{"formula": "rhombohedral Au-Pd compound Au₅Pd", "sg": "R32", "xc": "r2SCAN meta-GGA", "density [g/cm³]": 17.67, "mean distance to the nearest neighbour [Å]": 2.855, "lattice constant a [Å]": 4.952, "lattice constant c [Å]": 14.49, "mean distance from the Pd site to its 12 nearest neighbours [Å]": 2.891}
{"formula": "rhombohedral calcium manganese titanium nitride Ca₂MnTiN₄", "sg": "R3̄m", "xc": "r2SCAN meta-GGA", "density [g/cm³]": 4.44, "energy above competing phases [meV/atom]": 29, "cohesive energy [eV/atom]": 5.14}